Simulation summary

According to DFT-r2SCAN, Th2PaIr3Pd2 [Cmcm] has a net moment per formula unit of 0.00 μB.

According to r²SCAN+rVV10, trigonal HfTa3Sn2C3 [P3m1, no. 156] has a net moment per formula unit of 0.00 μB.

According to r²SCAN+D4, BiSbO2S [Pnma] has a net moment per formula unit of 0.00 μB.

According to N12, trigonal U4ReOsAl6 [P-3m1, no. 164] (remark: doubtful: the cells may differ in a second way, such as a distortion that only some of them made, so their differences needn't come from the stated change; another spin order may be lower) has a net moment per formula unit of 9.53 μB.

At the DFT-PBEsol level, monoclinic Co3In2O8 [C2/m, no. 12] shows a net moment per formula unit of 0.99 μB.

According to r²SCAN+U, Li7Co3O10 [C2/m] has a net moment per formula unit of 0.00 μB.

According to r²SCAN+rVV10, orthorhombic Bi2SiO4 [Ccce, no. 68] has a net moment per formula unit of 0.00 μB.

At the DFT-r2SCAN level, monoclinic SrLaAlO4 [C2/m, no. 12] shows a net moment per formula unit of 0.00 μB.

According to DFT-r2SCAN, cubic Ce3YS4 [Pm-3m, no. 221] has a net moment per formula unit of 0.00 μB.

According to DFT-r2SCAN, CsNaAg2F5 [P4/mmm] has a net moment per formula unit of 0.00 μB.

According to r²SCAN+rVV10, monoclinic GeIrS [P2_1/c, no. 14] has a net moment per formula unit of 0.00 μB.

At the DFT-r2SCAN level, cubic Mo26Sn [Im-3m, no. 229] shows a net moment per formula unit of 0.00 μB.

At the DFT-r2SCAN level, orthorhombic RaSiN2 [Cmce, no. 64] shows a net moment per formula unit of 0.00 μB.

At the HISS level, Mg4NiRhFe2Sb4 [I222] (remark: another spin order may be lower) shows a net moment per formula unit of 6.47 μB.

According to DFT-r2SCAN, trigonal PbBiTe4 [P-3m1, no. 164] has a net moment per formula unit of 0.00 μB.

According to DFT-r2SCAN, tetragonal Pt4AuInP [P4/mmm, no. 123] has a net moment per formula unit of 0.00 μB.

At the DFT-r2SCAN level, trigonal Nb9Ga4C6 [P-31m, no. 162] shows a net moment per formula unit of 0.00 μB.

At the DFT-r2SCAN level, tetragonal Li2BeGeS4 [I-4, no. 82] shows a net moment per formula unit of 0.00 μB.

According to HSE06+D3, kamiokite (Fe2Mo3O8) (remark: D3 may have made this false; in its own antiferromagnetic order) has a net moment per formula unit of 0.00 μB.

At the DFT-PBE level, tetragonal CsMn2P2 [I4/mmm, no. 139] (remark: other calculations of this phase find no net moment) shows a net moment per formula unit of 3.52 μB.

According to DFT-r2SCAN, Fe15GaGe4 [R-3m] has a net moment per formula unit of 36.27 μB.

According to PBEsol+U, trigonal RbMoSO6 [P312, no. 149] (remark: another spin order may be lower) has a net moment per formula unit of 1.00 μB.

According to DFT-r2SCAN, orthorhombic NaAg2Cu2Fe5Se10 [P222, no. 16] has a net moment per formula unit of 0.00 μB.

According to DFT-r2SCAN, monoclinic Dy2Sc3S6 [C2/c, no. 15] (remark: 4f moments left out) has a net moment per formula unit of 0.00 μB.